First-principles data

Q: What does r2SCAN meta-GGA give for the (001) surface of CoRhAs in Pnma (ending in Rh over As)?
A: The γ_surf is 1.48 J/m2.

Task: estimate the r2SCAN meta-GGA result for Ir2Ni in No. 164.
Answer: ρλ along the worst axis 8.54 ×10⁻¹⁶ Ω m²

Task: estimate the r2SCAN meta-GGA result for Au5CaIn2 in No. 71.
Answer: DOS at the Fermi level (SOC included) 0.32 per eV per atom

Task: estimate the r2SCAN meta-GGA result for Ni3Sb2Se2 in No. 12.
Answer: first-neighbor distance r(Ni–Se) 2.41 angstrom and first-neighbor distance r(Ni–Sb) 2.58 angstrom

Q: What does r²SCAN + spin-orbit coupling give for FeRhF6 in R-3?
A: The orbital moment per Rh atom (M ∥ c) is 0.014 μ_B and the orbital contribution to the Rh magnetic moment with spins oriented along the a axis is 0.018 μ_B.

Task: estimate the r²SCAN+rVV10 result for C24H16Cl4I2N4O4Ru2 in No. 2.
Answer: C 2p orbital occupancy per atom 2.6, DOS-weighted average of E − E_VBM over occupied C 2p states -5.43 eV, O 2p orbital occupancy per atom 4.4, DOS-weighted average of E − E_VBM over occupied O 2p states -6.38 eV, I 5p orbital occupancy per atom 5.0 and DOS-weighted average of E − E_VBM over occupied I 5p states -1.44 eV

Q: What does optB88-vdW give for SnTaTi2 in No. 131?
A: The density of states within about 0.2 eV of the Fermi energy is 1.662 states/eV per atom.

Task: estimate the r2SCAN meta-GGA result for MoS6Ta2 in No. 193.
Answer: magnetic moment 0.00 μB/atom

Task: estimate the HSE06 + spin-orbit coupling result for holes in IrSi3P3 in P21.
Answer: Seebeck coefficient at 900 K and a carrier concentration of 1e+18 cm⁻³ 726 μV K⁻¹, Seebeck coefficient at 900 K and a carrier concentration of 1e+19 cm⁻³ 527 μV K⁻¹, Seebeck coefficient at 900 K and a carrier concentration of 1e+20 cm⁻³ 330 μV K⁻¹ and Seebeck coefficient at 900 K and a carrier concentration of 1e+21 cm⁻³ 139 μV K⁻¹

Task: estimate the r2SCAN meta-GGA result for La3NiPt3 in No. 44.
Answer: imaginary part of the interband dielectric function at 3 eV 15 and imaginary part of the interband dielectric function at 5 eV 7.9

Task: estimate the r2SCAN meta-GGA result for CaAg2Au in Cmcm.
Answer: Ca 3d partial density of states at the Fermi level per eV per Ca atom 0.31, Ag 4d partial density of states at the Fermi level per eV per Ag atom 0.031 and Au 5d partial density of states at the Fermi level per eV per Au atom 0.049

Q: What does r2SCAN meta-GGA give for Hf2ZrNi3PdAs4 in Pm?
A: The EFG tensor eigenvalue Vzz for Zr is -2.79 ×10²¹ V/m², the EFG asymmetry (Zr) is 0.70, the magnitude of the Zr quadrupole coupling constant is 11.9 MHz and the highest Zr NQR frequency is 3.30 MHz.

Q: What does a learned potential give for Sb10Si5Se49.3Te35.7 glass?
A: The specific mass is 4.916 g/cm³ and the number density is 30.188 atoms/nm³.

Q: What does r2SCAN meta-GGA give for CoIr3 in No. 194?
A: The average atomic basin volume of cobalt from Bader analysis is 9.2 Å^3 and the average atomic basin volume of iridium from Bader analysis is 15.0 Å^3.

Q: What does r²SCAN with HSE06 band edges give for Nb3Mo on a-HfO2 (remark: a learned potential made the glass; doubtful)?
A: The barrier height ΦBp is 4.116 eV.

Q: What does r2SCAN meta-GGA give for GeSnY in No. 63?
A: The theoretical band gap including spin-orbit coupling is 0.00 eV.

Q: What does r2SCAN meta-GGA give for NaCa2Al2(PO4)2(OH)F4·2H2O in P21/m (at 300 K)?
A: The percentage ratio of third-order to harmonic forces under classical thermal sampling is 15, the percentage contribution of four-phonon processes to the scattering of heat-carrying phonons is 7 and the wave-like tunneling share of κL in percent is 21.

Q: What does rVV10 give for L12 Cu3Pt (-1.5% uniaxial strain parallel to [110])?
A: The atomic volume is 13.2 A^3/atom.

Task: estimate the r2SCAN meta-GGA result for Al5SrZn2 in No. 71.
Answer: second-order elastic constant C11 77.0 GPa, second-order elastic constant C12 51.9 GPa, second-order elastic constant C13 45.5 GPa, second-order elastic constant C22 156 GPa, second-order elastic constant C23 35.9 GPa and second-order elastic constant C33 114 GPa

Task: estimate the r2SCAN meta-GGA result for the (11-3) surface of Ca2YNbO6 in P21/c.
Answer: γ_surf 1.22 J/m2

Task: estimate the r²SCAN+rVV10 result for AuRbTe3Y in No. 63.
Answer: Rb 4p orbital occupancy per atom 6.0, band center ε_4p − EF of occupied Rb states -11.06 eV, Y 4d orbital occupancy per atom 2.0, Au 5d orbital occupancy per atom 9.7, band center ε_5d − EF of occupied Au states -3.97 eV and Te 5s orbital occupancy per atom 1.8

Q: What does r2SCAN meta-GGA give for CuRhZr in No. 44?
A: The reflectance at a wavelength of 450 nm is 49 %, the reflectance at a wavelength of 550 nm is 44 %, the reflectance at a wavelength of 633 nm is 45 % and the reflectance at a wavelength of 650 nm is 46 %.

Task: estimate the r²SCAN with HSE06 band edges result for a Mg vacancy in MgO5Te2 in No. 60 (in the growth environment that most promotes this defect).
Answer: formation energy at the VBM for charge state 0 3.71 eV, formation energy at the VBM for charge state -1 3.76 eV and formation energy at the VBM for charge state -2 3.95 eV

Task: estimate the DFT-LDA result for Hf2PtS4Te2 in No. 156.
Answer: density of states within about 0.2 eV of the Fermi energy 0.199 states/eV per atom

Task: estimate the r2SCAN meta-GGA result for AuRu2Ti3 in No. 123.
Answer: shear modulus 72.6 GPa, E 194 GPa, negative ratio of transverse to axial strain 0.33, volumetric mass density 9.81 g/cm³, modulus of hydrostatic compression 194 GPa and universal elastic anisotropy index 0.56

Task: estimate the r2SCAN meta-GGA result for the (100) B6Gd2Ru surface in No. 55 (outermost layer Gd (out of GdB), subsurface B and GdB).
Answer: electron work function 2.98 eV

Q: What does r2SCAN meta-GGA give for Au4InMg2Zn in No. 166?
A: The atomic volume is 17.6 A^3/atom.

Task: estimate the r²SCAN+rVV10 result for P2S6Th in No. 84 (600 K).
Answer: lattice contribution to the thermal conductivity parallel to a 0.86 W/m-K, lattice thermal conductivity κl in the b direction 0.86 W/m-K and c-axis lattice thermal conductivity 1.2 W/m-K

Q: What does EAM (force field) give for Ti4MoWAl6 in C2/m?
A: The θD from the mean sound velocity is 242.6 K.

Q: What does r2SCAN meta-GGA give for a neutral Ta vacancy in TaW7 in R-3m (Ta-rich)?
A: The defect formation enthalpy ΔHf is 4.38 eV.

Task: estimate the r²SCAN+rVV10 result for AlBa2Se5Y in No. 2.
Answer: bulk modulus divided by modulus of rigidity 1.70, longitudinal acoustic velocity 3.70 km s⁻¹, shear sound velocity 2.12 km s⁻¹, average sound velocity 2.36 km s⁻¹, Debye temperature θD 228 K and minimum lattice contribution to the thermal conductivity 0.47 W/m-K

Task: estimate the SCAN+rVV10 result for KO2Sc in No. 194.
Answer: atomic volume 13.5 A^3/atom